* SrPtZn [P-62m]: DFT (LDA) volume of the unit cell 184.6 Å³, number of formula units Z 3
* NiGe4 [P3121]: DFT-HSE06 volume of the unit cell 248.2 Å³, number of formula units Z 3
* Ca2SSe [P4/mmm]: DFT (LDA) volume of the unit cell 92.21 Å³, number of formula units Z 1
* BaSrP4O12 [P2/m]: MACE-MPA-0+D3(BJ) (machine-learned potential) volume of the unit cell 203.6 Å³, number of formula units Z 1
* InSbSe2 [R-3m]: DFT-PBEsol volume of the unit cell (hexagonal axes) 313.0 Å³, number of atoms in the cell 12, volume per atom 26.09 Å³
* Ti2Cd [C2/m]: DFT-HSE06 volume of the unit cell (Z = 2) 109.4 Å³
* MgCaO2 [R-3m]: PET-OMAD-S (machine-learned potential) volume of the unit cell (hexagonal axes, Z = 3) 136.7 Å³, volume per atom 11.40 Å³
* alpha-NaHg: DFT-PBEsol volume of the unit cell (16 atoms) 394.3 Å³
* TiNb6Mo5 [Cmmm]: DFT-r2SCAN volume of the unit cell 402.7 Å³, number of atoms in the cell 24, volume per atom 16.78 Å³
* V3Mo3Si2 [R32]: PET-MAD-S 1.6 (machine-learned potential) volume of the unit cell (hexagonal axes, Z = 3) 326.0 Å³
* Pt2ZnGa [P4/mmm]: DFT-r2SCAN volume of the unit cell 57.76 Å³, number of formula units Z 1
* KAuNpTe3 [Cmcm]: r2SCAN+rVV10 volume of the unit cell (Z = 4) 764.4 Å³
* Ba2CuZn6Ga [R-3m]: DFT-r2SCAN volume of the unit cell (hexagonal axes) 645.6 Å³, number of atoms in the cell 30
* RbBa2CrCl8 [P-1]: r2SCAN+U+rVV10 volume of the unit cell (12 atoms) 335.9 Å³
* PtI2 [Pnma]: r2SCAN+rVV10 volume of the unit cell 416.5 Å³, number of formula units Z 4
* CoPtAl [F-43m]: DFT (LDA) volume of the unit cell (12 atoms) 185.2 Å³, volume per atom 15.43 Å³
* MgGeN2 [R3m]: DFT-PBE volume of the unit cell (hexagonal axes) 151.5 Å³, number of atoms in the cell 12, volume per atom 12.63 Å³
* Zr2Ag2AlGa [P-6m2]: SevenNet-l3i5 (machine-learned potential) volume of the unit cell 111.7 Å³, number of atoms in the cell 6
* Heusler Co2MnSi [Fm-3m]: vdW-DF2 volume of the unit cell 189.1 Å³, number of formula units Z 4
* Cs2In6Ge3Te14 [P-3m1]: r2SCAN+rVV10 volume of the unit cell 941.5 Å³, number of formula units Z 1, volume per atom 37.66 Å³
* Ge2TiZrO6 [P4/mmm]: DFT-PBEsol volume of the unit cell (10 atoms) 124.4 Å³, volume per atom 12.44 Å³
* PbNbS3 [Pc]: DFT-PBEsol volume of the unit cell (Z = 4) 440.6 Å³, volume per atom 22.03 Å³
* Al2AsS [P-3m1]: DFT-HSE06 volume of the unit cell 188.7 Å³, number of atoms in the cell 8
* ordered Ga0.8Al0.2N [I-4m2]: GFN1-xTB (tight binding) volume of the unit cell (20 atoms) 255.9 Å³